We ran r2SCAN+U on Cr1 La3 Mn3 O12 Sr1 (R3, rhombohedral) and found that its total magnetic moment is 8.0 μB/formula unit.